| Formula | Space group | Case | Method | Remark | Result |
|---|---|---|---|---|---|
| monoclinic Fe2CuBe3 | C2/m | - | r²SCAN | - | density ρ 5.83 g/cm^3; E_hull (compound itself excluded from the hull) 149 meV/atom; cohesive energy 4.13 eV per atom; total DOS at the Fermi energy 0.38 per eV per atom |
| LuVCo2Sb2 | R3m | - | DFT-LDA | - | density ρ 9.56 g/cm^3 |
| hexagonal MnCoP | P-62m | - | r²SCAN | - | largest atomic magnetic moment 3.15 μB; absolute value of the spin polarization at E_F 49 %; FM stabilisation energy against the most favourable competing order 8.5 meV per magnetic atom |
| LiF | - | (111)-plane biaxial strain: +1% | revPBE | doubtful | hole effective mass (harmonic mean over directions) 2.340 m₀ |
| Li7Ge2O6F3 | R-3 | - | r2SCANh | - | ΔE_f -2.50 eV per atom |
| monoclinic Li4Ni3Fe4O11 | Cm | - | r2SCAN+U | - | density ρ 5.13 g/cm^3; E_hull (compound itself excluded from the hull) 28 meV/atom |
| NiAs-type ScTe | P63/mmc | +2.4% uniaxial strain along [0001] | GGA-PBEsol | - | average strain perpendicular to the loading direction -1.074 % |
| trigonal CdHgZnTe3 | P3m1 | - | SCAN | - | hole effective mass (harmonic mean over directions) 0.081 m₀ |